Calculated properties

orthorhombic Ti2HfGe (Cmcm, #63); linear response in r2SCAN; λ: 0.39